Calculated properties

At the r2SCAN+rVV10 level, GeSbTe (space group P-3m1) shows a unit cell volume of 345.6 Å³ and a number of formula units Z of 4.
At the r²SCAN level, Nb2Rh2B3 (space group Pca21, orthorhombic) shows a unit cell volume of 318.9 Å³, a number of formula units Z of 4 and a volume per atom of 11.39 Å³.